Simulation summary

According to r²SCAN+rVV10, La2Si2I in Imma has a La 5d PDOS at EF (states/eV/La atom) of 0.37, a La 4f PDOS at EF (states/eV/La atom) of 0.087, a Si 3p PDOS at EF (states/eV/Si atom) of 0.13 and an I 5p PDOS at EF (states/eV/I atom) of 0.024. At the r²SCAN level, rorisite (calcium fluorochloride) shows a band gap pressure coefficient of -0.7 meV/GPa, a calculated band-gap deformation potential dE_g/d ln V of 0.04 eV, a calculated direct band gap deformation potential ∂Eg,dir/∂ln V of 0.06 eV and an incompressibility K of 53.8 GPa. According to r²SCAN, monoclinic Ba₃Pd₄Al₇ in No. 12 has an abs. cross section per particle volume (small sphere in water, 400–700 nm) of 24 μm²/μm³ and an abs. cross section per particle volume (small sphere in water, 700–1350 nm) of 6.4 μm²/μm³. According to vdW-DF3-opt2, Ag2Ga2SeSTe2 in C2 has a calculated Eg of 0.45 eV. At the vdW-DF-cx level, trigonal Na₂LiFeH₆ in No. 164 (spins 120° spiral) shows a magnetic moment per atom of 0.00 μ_B/atom. At the r²SCAN+U level, the spinel zinc ferrite (3 1 1) surface (remark: may be polar) shows a specific surface energy of 1.39 J/m2. According to r²SCAN, hexagonal LuScO₃ (lutetium scandate) in No. 185 has a single-crystal elastic constant C11 of 261 GPa, a single-crystal elastic constant C12 of 134 GPa, a single-crystal elastic constant C13 of 110 GPa, a single-crystal elastic constant C33 of 287 GPa and a single-crystal elastic constant C44 of 87.3 GPa. At the r²SCAN level, hexagonal TaPtGa in No. 194 shows an average DOS within approximately ±0.2 eV of the Fermi level of 0.645 states/eV per atom. At the r²SCAN-L level, the hexagonal Ti₃Ir₂NiGa₃ (101̄0) surface in No. 189 (18.4 Å film) (remark: doubtful: it includes the strain energy of another functional's geometry) shows a specific surface energy of 2.28 J/m2. At the HSE06 level, monoclinic Cu₆Zn₃Sn₃Se₄S₈ in No. 8 shows a calculated Eg of 1.02 eV. According to HSEsol, CdI2-type titanium dichloride has a calculated Eg of 2.30 eV. According to r²SCAN, hexagonal CaHg₃ in No. 194 has a W_adh with Al(111) (DFT, r²SCAN) of 1.05 J/m2.